Computed values

## atokite (Pd₃Sn)
DFT (PBEsol) results
volume of the conventional unit cell (4 atoms): 62.76 Å³
volume per atom: 15.69 Å³

## hexagonal SZn
PET-OMat-S (machine-learned potential) results
volume of the conventional unit cell (4 atoms): 80.90 Å³

## H₅K₂Na₃ (C2/m, No. 12)
hybrid DFT (HSE06) results
volume of the conventional unit cell: 349.2 Å³
number of formula units Z: 2

## Ir₃Zr₅ (P6₁22, No. 178)
DFT (r2SCAN) results
volume of the conventional unit cell (Z = 6): 937.9 Å³